First-principles data

Q: What does DFT (LDA) give for Y$_{2}$PN [P4/mmm, #123]?
A: The unit cell volume (4 atoms) is 71.67 Å³ and the volume per atom is 17.92 Å³.

Q: What does DFT-PBEsol give for CsRbAg$_{6}$Te$_{2}$S$_{2}$ [Cm, #8]?
A: The unit cell volume (24 atoms) is 776.6 Å³ and the volume per atom is 32.36 Å³.

Task: estimate the rVV10 result for Hf$_{3}$Se$_{4}$Te$_{2}$ [P3m1, #156].
Answer: unit cell volume 248.4 Å³ and number of formula units Z 1

Task: estimate the r²SCAN+U result for VO$_{2}$ [C2/m, #12].
Answer: unit cell volume (Z = 4) 132.8 Å³ and volume per atom 11.07 Å³

Task: estimate the r²SCAN+rVV10 result for Ca$_{4}$InBr$_{2}$Cl [I4/mmm, #139].
Answer: unit cell volume (16 atoms) 458.7 Å³

Task: estimate the DFT-r2SCAN result for ZrAsSe [C2/m, #12].
Answer: unit cell volume 247.9 Å³, number of atoms in the cell 12 and volume per atom 20.66 Å³

Task: estimate the PET-OMat-S (machine-learned potential) result for Mg$_{3}$Cd$_{3}$Pt$_{4}$Au$_{2}$ [I4/mmm, #139].
Answer: unit cell volume (24 atoms) 418.1 Å³

Q: What does DFT-HSE06 give for LaAgAuGa2 [P4/nmm]?
A: The unit cell volume is 212.2 Å³, the number of atoms in the cell is 10 and the volume per atom is 21.22 Å³.